Simulation summary

ThCu2As2 in P-3m1 by DFT (r2SCAN) → total magnetic moment per formula unit 0.00 μB
triclinic Ti₂NbVO₈ in P1 by hybrid DFT (HSE06) (remark: another spin order may be lower) → total spin moment per formula unit 2.00 μB
FeAuF6 in R-3 by PBE0 → total magnetic moment per formula unit 3.00 μB
Ba4MgSi2N6 in Fddd by r²SCAN+rVV10 → net moment 0.00 μB/formula unit
rhombohedral AcCuF₆ in R3̄m by TASK (remark: not the ground state) → magnetic moment 2.00 μB/formula unit
perovskite CaNbO₃ by DFT (r2SCAN) → magnetic moment 0.00 μB per formula unit
1T-TaTe₂ in P3̄m1 by vdW-DF3-opt2 → total magnetic moment per formula unit 0.00 μB
tetragonal UPdAs₂ in P4/nmm by LDA+SOC (remark: another spin order may be lower) → net magnetic moment 0.83 μB per formula unit